Cr3(PO4)2 (P21/c, No. 14) | r2SCAN+U | largest atomic magnetic moment: 3.16 Bohr magnetons | saturation magnetisation μ_0M_s: 0.00 T | FM stabilisation energy against the most favourable competing order: -20 meV per magnetic atom
ZnTiMo(PO4)3 (R3c, No. 161) | r2SCAN+U | electric field gradient Vzz at P: 2.13 ×10²¹ V/m² | asymmetry parameter of the electric field gradient at P: 0.99
Zn6SeS5 (P31m, No. 157) | r2SCAN+D3(BJ) | V/N: 19.8 Å3/atom
V2GaGe2 (Cmce, No. 64) | DFT (r2SCAN) | V 3d PDOS per atom integrated over occupied states: 4.1 | occupied V 3d band centre relative to EF: -1.89 eV | Ga 4s PDOS per atom integrated over occupied states: 1.1 | occupied Ga 4s band centre relative to EF: -6.87 eV | Ga 4p PDOS per atom integrated over occupied states: 2.2 | occupied Ga 4p band centre relative to EF: -4.10 eV
Ti3Ta2V4WO20 (Cmm2, No. 35) | r2SCAN+U | V/N: 10.8 Å3/atom
Nd3CuGeS7 (P63) | DFT (r2SCAN) (remark: signs depend on the cell's orientation) | piezoelectric polarisation per unit strain, e14: -0.06 C/m2 | piezoelectric polarisation per unit strain, e15: -0.22 C/m2 | piezoelectric polarisation per unit strain, e31: -0.42 C/m2 | piezoelectric polarisation per unit strain, e33: 1.01 C/m2
YTi5Al4 (P4/mmm) | DFT-PBEsol | V/N: 17.0 Å3/atom
Ba3La2Cr2Ti3O15 (Cmmm, No. 65) | DFT (r2SCAN) | Neel temperature: 120 K | MFA critical temperature Tc: 328 K | Curie–Weiss temperature: -380 K | energy width of the spin-wave spectrum: 59 meV | max. magnon speed: 26 km/s
CaZnTi2O6 (C2/c, No. 15) | DFT (r2SCAN) | Raman shift Δν̃ of the most intense peak: 845 cm-1 | area percentage of the strongest Raman peak: 27 | differential Raman cross section per unit volume of the strongest line: 230 ×10⁻⁹ per cm per sr | Raman scattering efficiency dS/dΩ summed over all modes: 840 ×10⁻⁹ per cm per sr | average electronic dielectric constant: 3.83
Ba2CaPd3O6 (Fmmm), Pd vacancy, site 16n at 0.16 0 0.15, in the growth that favours it most | r2SCAN with HSE06 band edges (remark: further charges may be stable) | formation energy (charge -1, Fermi level at VBM): 2.57 eV | formation energy (charge -2, Fermi level at VBM): 3.31 eV
BiYO3/LaLuO3 on BiYO3(001) | a dielectric-dependent hybrid+SOC (remark: this method failed a lab check: barrier for electrons) | conduction band step from the first layer to the second layer: 2.298 eV
Fe2Pd3Ni3 (Pm, No. 6), +0.75% biaxial strain in the (001) plane | TASK | magnetization M: 1.16 μ_B/atom
La5Au2N2 (Ima2, No. 46) | r2SCAN+rVV10 | plasma frequency ωp: 2.05 eV | RMS Fermi velocity: 2.59 ×10⁵ m/s | λ × ρ0: 33.3 ×10⁻¹⁶ Ω m² | lowest Drude plasma frequency: 1.37 eV | max. plasma freq.: 2.48 eV | best-axis ρλ: 24.4 ×10⁻¹⁶ Ω m²
NaInGeS4 (I-4, No. 82) | hybrid DFT (HSE06) | calculated Eg^dir: 3.689 eV
Ca3Ru4Sn4 (I-43m, No. 217) | DFT (r2SCAN) | real part of the dielectric constant at a wavelength of 633 nm: -1.0 | imaginary permittivity ε″ at 633 nm: 14
Rb3Ac3HfO8 (R-3m, No. 166) | r2SCAN shifted to the HSE06 gap | direct absorption edge (α = 1 μm⁻¹): 4.24 eV | calculated onset–gap separation (E_onset − E_gap): 0.39 eV | direct absorption edge (α = 10 μm⁻¹): 5.25 eV | 589 nm absorption coefficient due to k-conserving transitions: 0.00 per μm | theoretical maximum power conversion efficiency of a 0.5 μm thick solar cell from direct absorption: 0.0 %
CaV2O6 (C222) | DFT (r2SCAN) | nearest-neighbour V–O distance: 1.63 Å | nearest-neighbour Ca–O distance: 2.37 Å
DyZnGa (P63/mmc, No. 194) | DFT (r2SCAN) | stiffness coefficient c11: 189 GPa | stiffness coefficient c12: 42.8 GPa | stiffness coefficient c13: 48.7 GPa | stiffness coefficient c33: 106 GPa | stiffness coefficient c44: 71.4 GPa
CrRu3 (Pm-3m, No. 221) | DFT (r2SCAN) | density of states N(E) averaged over approximately EF ± 0.2 eV: 1.021 states/eV per atom | average Fermi velocity: 4.511 10⁵ m/s | Voigt–Reuss–Hill shear modulus: 171.4 GPa | E_Hill: 436.2 GPa | single-crystal elastic constant C11: 466.7 GPa | single-crystal elastic constant C12: 245.3 GPa
In3AlAs4 (P3m1, No. 156), on the lattice of In3AlP4 | r2SCAN+rVV10 | calculated VBM–CBM gap: 1.11 eV
C4H5AsO4S (P-1) | rVV10 | ρ_calc: 2.082 g/cm^3 | average nearest-neighbor distance: 1.282 Å | cell parameter a: 6.386 Å | lattice parameter c: 8.802 Å | avg. 1NN shell distance (As site): 1.538 Å
Pt2SnS6 (C2/m), Sn vacancy | r2SCAN+rVV10 with HSE06 band edges (remark: further charges may be stable) | no. of unpaired electrons for defect charge +1: 1 | no. of unpaired electrons for defect charge 0: 0.00 | no. of unpaired electrons for defect charge -2: 0.00
Mo3WTe8 (Imm2, No. 44), +0.75% biaxial strain in the (010) plane | rev-vdW-DF2 (remark: doubtful) | electron effective mass m*: 0.50 m_e
C13H11NO5 (P-1, No. 2) | r2SCAN+rVV10 | energy above hull (E_hull): 205 meV atom⁻¹ | crystal binding energy relative to isolated atoms: 5.19 eV/atom | ρ_calc: 1.53 g/cm^3